orthorhombic BiO4Ta (space group Cmc21)
functional: MACE-MPA-0+D3(BJ) (machine-learned potential)
unit cell volume (24 atoms): 334.1 Å³
volume per atom: 13.92 Å³

GeSbI2 (space group P-3m1)
functional: r²SCAN+rVV10
unit cell volume (Z = 2): 284.1 Å³

MnV2O6 (space group I4/mmm)
functional: GGA-PBE
unit cell volume (36 atoms): 1013 Å³
volume per atom: 28.14 Å³

tetragonal CoPd4Sn5 (space group P4/mmm)
functional: GGA-PBEsol
unit cell volume (10 atoms): 174.8 Å³
volume per atom: 17.48 Å³

cubic GaSb
functional: r²SCAN+rVV10
unit cell volume (Z = 4): 227.4 Å³
volume per atom: 28.42 Å³

orthorhombic ordered Hf0.5Ti0.5Si (space group Pmn21)
functional: GGA-PBEsol
unit cell volume: 124.8 Å³
number of atoms in the cell: 8
volume per atom: 15.61 Å³

tetragonal Hg2SSe (space group P-4m2)
functional: r²SCAN+rVV10
unit cell volume: 109.0 Å³
number of formula units Z: 1

rhombohedral CeRbTe2 (space group R-3m)
functional: PET-OMat-S (machine-learned potential)
unit cell volume (hexagonal axes): 493.1 Å³
number of atoms in the cell: 12

TaSeS (space group R3m)
functional: r²SCAN+rVV10
unit cell volume (hexagonal axes): 188.0 Å³
number of atoms in the cell: 9

Ti6AlIn2N3 (space group C2/m)
functional: SG4
unit cell volume (Z = 2): 328.7 Å³

orthorhombic BN (space group Fmm2)
functional: LDA
unit cell volume: 69.95 Å³
number of formula units Z: 4

monoclinic BaO3Sn2 (space group C2/c)
functional: MACE-MPA-0 (machine-learned potential)
unit cell volume: 531.0 Å³
number of formula units Z: 4